{"formula": "triclinic C6H14Cl4N2Pd", "sg": "P-1", "xc": "r²SCAN+rVV10", "electron effective mass along [1−10] [m_e]": 1.5}
{"formula": "orthorhombic rubidium tantalum vanadium oxide RbTaV2O8", "sg": "Pnma", "xc": "DFT (r2SCAN)", "electron m* (∥ b) [m_e]": 1.4, "conduction-band effective mass along c [m_e]": 3.7, "electron effective mass m_e* along the a direction [m_e]": 17}
{"formula": "orthorhombic SrGeS2", "sg": "Pmc21", "xc": "DFT (r2SCAN)", "electron m* (∥ b) [m_e]": 0.30, "electron effective mass m_e* along the a direction [m_e]": 0.50, "conduction-band effective mass along c [m_e]": 0.52}
{"formula": "monoclinic C5H5ClN2", "sg": "P21/c", "xc": "r²SCAN+rVV10", "conduction-band effective mass along c [m_e]": 3.4, "electron m* (∥ b) [m_e]": 16, "electron effective mass m* parallel to the reciprocal axis a* [m_e]": 31}